Simulation summary

Calculations on Li4CaBi2 (No. 166) (temperature: 600, doping: 20) with r2SCAN with spin-orbit coupling yield a transport effective mass of electrons for n = 10²⁰ cm⁻³ at 600 K of 0.41 m_0, a (S²σ)_max for electron doping (CRTA, τ = 10 fs, T = 600 K) of 40.1 μW/(cm K²), a best-axis power factor S²σ at optimal electron doping at 600 K for a relaxation time of 10 fs of 60.5 μW/(cm K²), a conductivity effective mass at a hole concentration of 10²⁰ cm⁻³ and 600 K of 0.38 m_0, a p-type power factor maximised over carrier concentration at 600 K for a 10 fs scattering time of 12.0 μW/(cm K²) and a maximum p-type power factor along the best axis at 600 K (τ = 10 fs) of 12.7 μW/(cm K²).